First-principles data

Within r²SCAN, RbLiRuO4 [P63] is found to have a unit cell volume (14 atoms) of 246.0 Å³.

Within r²SCAN, the vanadium nickel silicide VNiSi [P6_3/mmc] is found to have a unit cell volume of 70.84 Å³ and a number of formula units Z of 2.